Computed values

Crystal; Space group; Method; Modulus of rigidity (G) [GPa]; Young's modulus (Y) [GPa]; Poisson's ratio (μ); ρ_calc [g cm⁻³]; B [GPa]; Universal anisotropy index (5G_V/G_R + K_V/K_R − 6)
trigonal Mg₅SrSb₄; P-3m1; r2SCAN+rVV10; 22.3; 57.5; 0.29; 4.14; 44.8; 0.34